Within r2SCAN+rVV10, RbAgBiCl6 (C2) is found to have a hole mass (along b) of 8.0 m_e, a hole mass (at 6° from [101]) of 9.2 m_e and a hole mass (at 8° from [10−1]) of 19 m_e.
BrI2V (C2/m) was studied in r2SCAN+U+rVV10, where its hole mass (along [101]) equals 0.44 m_e, its hole mass (along b) equals 0.95 m_e and its hole mass (along [10−1]) equals 6.1 m_e.
AgO5VZr (C2/c) was studied in r2SCAN, where its hole mass (at 13° from the normal to the ab plane) equals 4.5 m_e, its hole mass (along b) equals 6.8 m_e and its hole mass (at 13° from a) equals 6.9 m_e.
Ba2InLaO5 (Cmc21) was studied in r2SCAN, where its hole mass (along a) equals 1.8 m_e, its hole mass (along c) equals 8.5 m_e and its hole mass (along b) equals 33 m_e.